Computed values

* CuMo on amorphous ZrO2: r2SCAN with HSE06 band edges (remark: a learned potential made the glass; doubtful) p-type barrier height 3.91 eV